formula, space group, method, heat capacity at 50 K and constant volume [J/(mol K)], heat capacity at 100 K and constant volume [J/(mol K)], heat capacity at 200 K and constant volume [J/(mol K)], heat capacity at 298 K and constant volume [J/(mol K)], heat capacity at 600 K and constant volume [J/(mol K)], heat capacity at 1000 K and constant volume [J/(mol K)]
YIrAl, Pnma, r2SCAN, 23.7, 47.7, 65.1, 70.2, 73.5, 74.4
ordered MgTe₀.₂₅Se₀.₅S₀.₂₅, P4̄m2, r2SCAN+rVV10, 13.6, 27.4, 41.2, 45.6, 48.8, 49.4